crystal; symmetry; system; theory; result
SrIn2O4; No. 227; for T = 300 K; r2SCAN; "percentage ratio of third-order to harmonic forces under classical thermal sampling 17; % of heat-carrying phonon scattering from 4ph processes 4; percentage of lattice thermal conductivity from wave-like tunnelling 6"
Sr2LaMn2O7; No. 107; -; r2SCAN+U; "d(log moment)/d(log volume) 0.45; B 154 GPa"